DFT results

Compound & Symmetry & Case & Functional & Result \\
\hline
SrTiO$_{3}$ (11$\bar{1}$) & #11 & terminated by O over 2 O & DFT-r2SCAN & outer atoms move out from slab middle (O) -0.14 Å \\
pseudocubic Si$_{3}$P$_{4}$ (110) & #215 & terminated by a half layer of SiP$_{2}$ over P & DFT-r2SCAN & outer atoms move out from slab middle (Si) -1.53 Å \\
Cu$_{2}$ZrF$_{8}$ (011) & #23 & terminated by F over CuF & DFT-r2SCAN & outer atoms move out from slab middle (F) -0.21 Å \\
Sc2In & P63/mmc & (10-10) surface, ending in ScIn over 2 Sc & DFT-r2SCAN & outer atoms move out from slab middle (Sc) 0.01 Å; outer atoms move out from slab middle (In) -0.06 Å \\
BaSr$_{2}$V$_{2}$O$_{8}$ (10$\bar{1}$1) & #166 & terminated by a half layer of Ba over Sr & DFT-r2SCAN & outer atoms move out from slab middle (Ba) -0.40 Å \\
RuSbAs (100) & #31 & terminated by a half layer of RuSbAs over RuSbAs & DFT-r2SCAN & outer atoms move out from slab middle (Ru) -0.12 Å; outer atoms move out from slab middle (Sb) 0.07 Å; outer atoms move out from slab middle (As) -0.12 Å \\
y-Y$_{2}$Si$_{2}$O$_{7}$ (001) & - & terminated by 2 O over Si & DFT-r2SCAN & outer atoms move out from slab middle (O) -0.15 Å \\
NbSn$_{2}$ (011) & #70 & terminated by Sn over Nb, Sn, Sn and Nb & DFT-r2SCAN & outer atoms move out from slab middle (Sn) -0.09 Å \\